Calculated properties

DFT-r2SCAN gives orthorhombic LaPu2O6 in Immm a magnitude of the spin contribution to the plutonium magnetic moment in the presence of SOC of 3.12 μB.